Calculated properties

| Formula | Space group | System | Method | Result |
|---|---|---|---|---|
| Sn2Al4La3 | C2/m | - | r²SCAN | stiffness matrix element C46 -0.2 GPa |
| Au2LiSbS4 | I-4 | on the lattice of LiAg2SbS4 | PBEsol | lowest zone-center optical phonon frequency (negative if imaginary) -32.02 cm^-1 |